At the DFT-r2SCAN level, a-Ta–Nb–Al (59 at.% Ta, 23 at.% Nb and 18 at.% Al) (remark: a learned potential made the glass; some cells are partly ordered) shows a S_vib(300 K) of 4.37 k_B per atom and an E_ZPE of 29.7 meV/atom. At the r2SCAN+rVV10 level, PtUSe4 (P2/m) shows an E_hull of 110 meV/atom, an energy of cohesion of 4.69 eV atom⁻¹, a DOS(E_F) of 0.41 per eV per atom, a bare Sommerfeld coefficient of 5.82 mJ/(mol K²), a crystal density of 8.45 g/cm3 and a ΔE_f with SOC of -0.872 eV atom⁻¹. At the DFT-r2SCAN level, MgZr2Rh2 (Immm) shows an E_hull of 52 meV/atom, an energy of cohesion of 5.44 eV atom⁻¹, a DOS(E_F) of 0.70 per eV per atom, a bare Sommerfeld coefficient of 8.25 mJ/(mol K²) and a crystal density of 7.46 g/cm3. According to DFT-r2SCAN, Ta3Mo5 (Immm) has an E_hull of 4 meV/atom, an energy of cohesion of 6.69 eV atom⁻¹, a DOS(E_F) of 0.45 per eV per atom, a bare Sommerfeld coefficient of 8.56 mJ/(mol K²), a crystal density of 12.95 g/cm3 and a ΔE_f with SOC of -0.194 eV atom⁻¹. According to PBEsol+DMFT, Co4 Ga3 Pb1 (P4/mmm) has an electronic specific-heat coefficient γ of 26.168 mJ/(mol K²). At the DFT-r2SCAN level, YbCd3O4 (Cmmm) shows an E_hull of 83 meV/atom, an energy of cohesion of 3.86 eV atom⁻¹, a DOS(E_F) of 0.60 per eV per atom, a bare Sommerfeld coefficient of 11.20 mJ/(mol K²), a crystal density of 8.84 g/cm3 and a ΔE_f with SOC of -1.789 eV atom⁻¹. According to PBEsol+DMFT at 600 K with a fixed double counting, Ni8 P1 Sr2 (Amm2) has a magnetic-ion contribution to the states at the poorer edge of the DMFT gap (0 if there is no gap or a wide band sets it) of 0.00 % and an electronic heat capacity coefficient by DMFT of 57 mJ/(mol K²). According to DFT-r2SCAN, NaPb3 (Pm-3m) has an E_hull of 0.0 meV/atom, an energy of cohesion of 2.54 eV atom⁻¹, a DOS(E_F) of 0.63 per eV per atom, a bare Sommerfeld coefficient of 5.88 mJ/(mol K²), a crystal density of 9.13 g/cm3 and a ΔE_f with SOC of -0.182 eV atom⁻¹. According to r2SCAN+rVV10, harmonic, C2 Cu1 N3 (Cmcm) has a ratio of the frequencies just above and just below the lowest phonon gap in r2SCAN (1 for a gapless spectrum) of 1.21, a r2SCAN-calculated energy of zero-point motion of 114.0 meV/atom and a harmonic vibrational entropy at 298 K from r2SCAN of 129.6 J/(mol K). At the PBEsol+DMFT level, Cu2 Fe1 In4 (Fmmm) shows an electronic specific-heat coefficient γ of 54.803 mJ/(mol K²). At the DFT-r2SCAN level, La3 Sn5 Tl2 (Cmmm) shows an E_hull of 14 meV/atom, an energy of cohesion of 3.85 eV atom⁻¹, a DOS(E_F) of 0.56 per eV per atom, a bare Sommerfeld coefficient of 13.3 mJ/(mol K²), a crystal density of 8.08 g/cm3 and a ΔE_f with SOC of -0.638 eV atom⁻¹. According to DFT-r2SCAN, Ni6 Rh2 V1 (C2/m) has an E_hull of 39 meV/atom, an energy of cohesion of 4.95 eV atom⁻¹, a DOS(E_F) of 0.82 per eV per atom, a bare Sommerfeld coefficient of 17.37 mJ/(mol K²) and a crystal density of 9.73 g/cm3. According to DFT-r2SCAN, Heusler ScPd2In has a heat capacity C_v at 50 K of 42.4 J/(mol K), a heat capacity C_v at 100 K of 74.8 J/(mol K), a heat capacity C_v at 200 K of 92.0 J/(mol K), a heat capacity C_v at 298 K of 96.0 J/(mol K), a heat capacity C_v at 600 K of 98.8 J/(mol K) and a heat capacity C_v at 1000 K of 99.6 J/(mol K). According to DFT-r2SCAN, C2 Hf4 S1 Sb1 (P-6m2) has an E_hull of 20 meV/atom, an energy of cohesion of 6.93 eV atom⁻¹, a DOS(E_F) of 0.32 per eV per atom, a bare Sommerfeld coefficient of 6.00 mJ/(mol K²), a crystal density of 11.52 g/cm3 and a ΔE_f with SOC of -1.156 eV atom⁻¹. At the DFT-r2SCAN level, MgNiPd4Ga2 (P4/mmm) shows an E_hull of 47 meV/atom, an energy of cohesion of 4.13 eV atom⁻¹, a DOS(E_F) of 0.19 per eV per atom, a bare Sommerfeld coefficient of 3.52 mJ/(mol K²) and a crystal density of 9.56 g/cm3. At the DFT-r2SCAN level, Ge2 Mo1 (P6_222) shows an E_hull of 93 meV/atom, an energy of cohesion of 4.51 eV atom⁻¹, a DOS(E_F) of 0.07 per eV per atom, a bare Sommerfeld coefficient of 0.48 mJ/(mol K²) and a crystal density of 8.88 g/cm3. As measured, Ge2 Mo1 (β, MoSi2 type, I4/mmm) has a density of 8.91 g/cm³ (calculated from X-ray cell). At the DFT-r2SCAN level, Au1 In1 Pt2 (Pmmm) shows an E_hull of 78 meV/atom, an energy of cohesion of 4.60 eV atom⁻¹, a DOS(E_F) of 0.24 per eV per atom, a bare Sommerfeld coefficient of 2.24 mJ/(mol K²), a crystal density of 17.29 g/cm3 and a ΔE_f with SOC of -0.281 eV atom⁻¹. At the PBEsol+DMFT level, In3 Rh4 Sc1 (C2/m) shows an electronic specific-heat coefficient γ of 8.864 mJ/(mol K²). According to DFT-PBEsol, wurtzite ZnSe (P6_3mc) (external pressure of 4 GPa) has a softest optical mode frequency at q = 0 (negative if unstable) of 42.36 cm^-1, an average linear thermal expansion coefficient at 300 K of 4.005 ppm/K, an α_⊥c(300 K) of 4.166 ppm/K, a c-axis coefficient of thermal expansion (CTE) at 300 K of 3.683 ppm/K, a Grüneisen coefficient at a temperature of 300 K of 0.540 and a C_P(T = 300 K) of 46.96 J/(mol K). In the lab, ZnSe (F-43m) at ambient pressure shows a linear thermal expansion coefficient of 7 10⁻⁶/K (298 K, approximate value), a linear thermal expansion coefficient of 7.7 10⁻⁶/K (Kodak Irtran 4), a linear thermal expansion coefficient of 7.7 10⁻⁶/K and a Grüneisen parameter of 0.75 (high-temperature value, thermal expansion). In the lab, ZnSe (α, zinc blende, F-43m) at ambient pressure shows a heat capacity of 47.74 J/(mol K) (298.15 K). According to DFT-r2SCAN, Ir1 Pt3 (R-3m) has an E_hull of 40 meV/atom, an energy of cohesion of 6.00 eV atom⁻¹, a DOS(E_F) of 1.51 per eV per atom, a bare Sommerfeld coefficient of 14.24 mJ/(mol K²), a crystal density of 21.5 g/cm3 and a ΔE_f with SOC of 0.041 eV atom⁻¹. According to DFT-r2SCAN, La2 Pd1 Rh2 (Immm) has an E_hull of 39 meV/atom, an energy of cohesion of 5.33 eV atom⁻¹, a DOS(E_F) of 0.34 per eV per atom, a bare Sommerfeld coefficient of 4.05 mJ/(mol K²) and a crystal density of 9.07 g/cm3. At the DFT-r2SCAN level, Co2 Ge1 (Pnma) shows a heat capacity C_v at 50 K of 14.4 J/(mol K), a heat capacity C_v at 100 K of 40.8 J/(mol K), a heat capacity C_v at 200 K of 62.7 J/(mol K), a heat capacity C_v at 298 K of 69.0 J/(mol K), a heat capacity C_v at 600 K of 73.2 J/(mol K) and a heat capacity C_v at 1000 K of 74.4 J/(mol K). According to r2SCAN+rVV10, Ba3 O1 Si1 (Pm-3m) has an E_hull of 35 meV/atom, an energy of cohesion of 4.28 eV atom⁻¹, a DOS(E_F) of 0.02 per eV per atom, a bare Sommerfeld coefficient of 0.30 mJ/(mol K²) and a crystal density of 4.98 g/cm3. At the DFT-r2SCAN level, Mo8 P5 (Pm) shows an E_hull of 31 meV/atom, an energy of cohesion of 5.28 eV atom⁻¹, a DOS(E_F) of 0.54 per eV per atom, a bare Sommerfeld coefficient of 16.4 mJ/(mol K²) and a crystal density of 8.25 g/cm3.